YMoN3 (P21/m, No. 11), evaluated at temperature T = 300 K
functional: r2SCAN
median vg of heat-carrying phonons along the κ_max direction: 2.8 km s⁻¹
median τ of heat-carrying phonons along the κ_max direction: 13 ps

Zr3Ru2Pd (P4/mmm, No. 123)
functional: r2SCAN
perceptual lightness L*: 76
a* coordinate in CIELAB color space: 1
b* value: 6
chroma C*: 6